Computed values

Compound & Space group & Case & Functional & Median heat-carrier speed in the least thermally conductive direction [km/s] & Median τ of heat-carrying phonons along the direction of lowest κ [ps] \\
\hline
GeAsP & P21 & at 600 K & r2SCAN+rVV10 & 1.5 & 40 \\
BiCa$_{2}$Sr$_{2}$SbO & No. 107 & at 600 K & r2SCAN+rVV10 & 2.1 & 21 \\